[r2SCAN meta-GGA] tetragonal AlInMg2Er2La2 (P-4m2): direction-averaged CLTE at 300 K (full QHA with r2SCAN) = 13.3 ppm/°C, fraction of the positive contribution to thermal expansion canceled by modes with negative Grüneisen parameters at 300 K (r2SCAN) = 0.00 %